DFT results

With r²SCAN, we obtain for monoclinic AuCuY₂ (space group P2₁/m) a N(EF) with SOC of 0.71 per eV per atom.
Calculations on tetragonal Cl₅Cs₃Mn (space group I4/mcm) with r2SCAN+U+rVV10 yield an average frequency weighted by the Cs partial VDOS of 56 cm^-1, an average frequency weighted by the Mn partial VDOS of 176 cm^-1 and an average frequency weighted by the Cl partial VDOS of 130 cm^-1.
With r2SCAN+U, we obtain for hexagonal CeO₄P (T = 300 K) a phonon frequency below which 50% of the heat is carried of 54 cm^-1 and a phonon frequency below which 90% of the heat is carried of 153 cm^-1.
With r2SCAN + SOC, we obtain for monoclinic P₂Pd (space group C2/c) (remark: The undoped crystal's own electrons and holes change the coefficient by 10 μV/K or more up to 10¹⁸ per cm³ at 600 K and up to 10¹⁹ at 900 K, and the second set's often at heavier doping and lower temperature too. Those values, of which some even have their sign reversed, hang on the gap, and on giving electrons and holes the same relaxation time. r2SCAN usually makes a gap too narrow. HSE06 gives these bands a gap of 0.99 eV) a σ/τ (no doping, third principal direction, T = 300 K) of 4.5e-05 ×10¹⁸ per Ω m s, a σ/τ (no doping, third principal direction, T = 600 K) of 0.031 ×10¹⁸ per Ω m s and a σ/τ (no doping, third principal direction, T = 900 K) of 0.42 ×10¹⁸ per Ω m s.
Calculations on orthorhombic BaCeRb₂S₄ (space group Imma) with r2SCAN+rVV10 yield an EFG Vzz (Ba) of -12.1 ×10²¹ V/m², an EFG asymmetry parameter η at the Ba site of 0.56, a Ba quadrupolar coupling magnitude of 69.2 MHz, a maximum barium nuclear quadrupole resonance (NQR) frequency of 36.4 MHz, an EFG Vzz (Ce) of 11.2 ×10²¹ V/m² and an EFG asymmetry parameter η at the Ce site of 0.95.
Calculations on rhombohedral Ni₂Te₃ (space group R3̄) with GGA-PBEsol yield a min. optical phonon freq. at Γ (imag. as negative) of 84.99 cm^-1.
Calculations on an orthorhombic Ta₃W(101) slab (space group Immm) (outermost layer half a plane of W, subsurface Ta) with r²SCAN yield an electron work function of 3.85 eV.
With r2SCAN + SOC, we obtain for electron carriers in hexagonal C₂GaTi₃ (space group P6₃/mmc) (remark: The undoped crystal's own electrons and holes change the coefficient by 10 μV/K or more up to 10²¹ per cm³ at 300 K, up to 10²¹ at 600 K and up to 10²¹ at 900 K, and the second set's often at heavier doping and lower temperature too. Those values, of which some even have their sign reversed, hang on the overlap, and on giving electrons and holes the same relaxation time. r2SCAN can close a real gap. HSE06 gives these bands no gap) a thermopower at 600 K for a doping level of 1e+18 cm⁻³ of 21 uV/K, a thermopower at 600 K for a doping level of 1e+19 cm⁻³ of 21 uV/K, a thermopower at 600 K for a doping level of 1e+20 cm⁻³ of 21 uV/K and a thermopower at 600 K for a doping level of 1e+21 cm⁻³ of 22 uV/K.
Calculations on monoclinic AsCeO₃ (space group P2₁/c) with r2SCAN+U yield an energy above hull (E_hull) of 6 meV/atom and a D_calc of 6.08 g/cm^3.
With r2SCAN with HSE06 band edges, we obtain for chlorine on the oxygen site in monoclinic ErNaO₂ (space group C2/c) (8f position, fractional coordinates 0.21, 0.44, 0.21, synthesis conditions most favouring the defect) (remark: further charges may be stable) a defect formation energy at the valence band maximum (q = +1) of -1.68 eV, a defect formation energy at the valence band maximum (q = 0) of 3.57 eV, a defect formation energy at the valence band maximum (q = -1) of 10.06 eV and a defect formation energy at the valence band maximum (q = -2) of 16.31 eV.
Calculations on tetragonal magnesium germanium phosphide (100) with an orthorhombic lanthanum yttrium oxide (110) overlayer with r2SCAN+rVV10 yield an ideal work of separation of 1.92 J m⁻², a shortest film–substrate distance of 1.82 Å and an interface dipole potential step ΔV of -2.75 eV.
Calculations on fluorine on the tellurium site in tetragonal Cd₂MgTe₄Zn (space group I4̄) (growth conditions most conducive to defect formation) with r2SCAN+rVV10 with HSE06 band edges yield a defect formation energy at the valence band maximum (q = +1) of 1.18 eV, a defect formation energy at the valence band maximum (q = 0) of 2.87 eV, a defect formation energy at the valence band maximum (q = -1) of 3.78 eV, a defect formation energy at the valence band maximum (q = -2) of 6.54 eV and a defect formation energy at the valence band maximum (q = -3) of 9.04 eV.
Calculations on monoclinic In₃MoO₇ (space group P2₁) with r2SCAN+U yield an elastic constant C11 of 300 GPa, an elastic constant C12 of 143 GPa, an elastic constant C13 of 116 GPa, an elastic constant C22 of 250 GPa, an elastic constant C23 of 88.2 GPa and an elastic constant C33 of 225 GPa.
Calculations on monoclinic AgAsSe₃ (space group P2₁) with r2SCAN+rVV10 yield a computed direct band gap of 1.33 eV.
With r2SCAN+rVV10, we obtain for monoclinic Ca₆Se₅ (space group C2/m) a G-modulus of 31.9 GPa, a modulus of elasticity in tension of 77.6 GPa, a Poisson's ratio (μ) of 0.22, a D_calc of 3.47 g/cm^3, a B of 45.9 GPa and an A^U of 0.22.
Calculations on tetragonal Ca₂O₄Ti (space group I4/mmm) with r²SCAN yield a wavenumber of the most intense infrared band of 45 cm^-1, an intensity of the strongest infrared line of 2831 km/mol, a ΣI_IR of 10609 km/mol and a highest infrared-active longitudinal optical mode frequency of 824 cm^-1.
With GGA-PBEsol, we obtain for orthorhombic F₇InLuSc (space group Amm2) a volume per atom of 15.2 Å3/atom.
With r2SCAN+U+rVV10, we obtain for trigonal Cl₆CsDyMn (space group P312) an electron DOS mass mde of 7.5 m_0, an effective DOS Nc (T = 300 K) of 5.1e+20 per cm³, an energy difference from the first conduction band to the next with the same spin of 0.01 eV, an opposite-spin CB edge relative to the overall CB minimum of 0.06 eV, a hole effective mass mp* of 12 m_0 and a density-of-states mass md* for holes of 9.6 m_0.
Calculations on orthorhombic CoCs₂FeSe₄ (space group Fddd) with r2SCAN+rVV10 yield a Co quadrupolar coupling magnitude of 125 MHz, a maximum cobalt nuclear quadrupole resonance (NQR) frequency of 25.0 MHz, an EFG Vzz (Fe) of -1.48 ×10²¹ V/m², an EFG asymmetry parameter η at the Fe site of 0.14, an EFG Vzz (Se) of -9.79 ×10²¹ V/m² and an EFG asymmetry parameter η at the Se site of 0.53.
With LDA, we obtain for ScInAl2N4 (space group R-3m) (-1.2% biaxial strain in the (0001) plane) an energy difference ΔE with respect to the unstrained lattice of 5.321 meV/atom and a mean in-plane normal stress in the tension-positive convention of -7.088 GPa.
Calculations on monoclinic K₃S₆TmY₂ (space group C2/m) with r2SCAN+rVV10 yield an EFG Vzz (Y) of 2.05 ×10²¹ V/m² and an EFG asymmetry parameter η at the Y site of 0.00.
With r²SCAN, we obtain for Gd3Y5O12 (space group P1) a G-modulus of 63 GPa and a modulus of elasticity in tension of 165 GPa.
With r²SCAN, we obtain for Ba2SrSnO (space group P4/mmm) an incompressibility of 42 GPa.
As measured, CdS (P63mc) has a defect level above the valence band of 120 meV (for P, acceptor, shallower of two listed levels) and a defect level above the valence band of 600 meV (for P, acceptor). With r2SCAN+rVV10 with HSE06 band edges, we obtain for phosphorus on the sulfur site in wurtzite CdS (space group P6₃mc) (remark: further charges may be stable) a transition level ε(0/3+) measured from the VBM of 0.34 eV, a transition level ε(0/3+) measured down from the CBM of 1.89 eV, a transition level ε(-/0) measured from the VBM of 0.86 eV and a transition level ε(-/0) measured down from the CBM of 1.37 eV.